Simulation summary

PBE+D3 run on Fe2B2O5 (P-1) (remark: D3 may have made this false; in its own antiferromagnetic order) finished: magnetic moment per formula unit = 0.00 μB
DFT (PBEsol) run on CoPdNi4 (Pm, #6) (remark: another spin order may be lower) finished: magnetic moment = 4.69 μB/formula unit
DFT (r2SCAN) run on ScCo2Zn (Cmcm, #63) finished: magnetic moment = 0.00 μB per formula unit
hybrid DFT (HSE06) run on Pb2CdTeO6 (R-3, #148) finished: net moment per formula unit = 0.00 μB
DFT (r2SCAN) run on VP4 (vanadium tetraphosphide) (C2/c, #15) finished: magnetic moment = 0.00 μB per formula unit
MS2 run on Ba2Cu3O4Cl2 (I4/mmm) finished: total magnetic moment = 1.00 μB per formula unit
DFT (r2SCAN) run on Ra2BaSrRu2O9 (P6_3/mmc, #194) finished: magnetic moment per formula unit = 0.00 μB
DFT (r2SCAN) run on CsNa3(N3)4 (C2/m) finished: net moment = 0.00 μB/formula unit
DFT (r2SCAN) run on TaNbBe4 (F-43m) finished: total magnetic moment per formula unit = 0.00 μ_B
r2SCAN+U run on Mn2TaMoO6 (R3, #146) finished: total spin moment = 7.0 μB/formula unit
DFT (r2SCAN) run on SrLa4N5 (Immm) finished: total spin moment = 0.97 μB/formula unit
HSE06+D3 run on ZnAlSbSe (R3m) finished: total magnetic moment = 0.00 μB/formula unit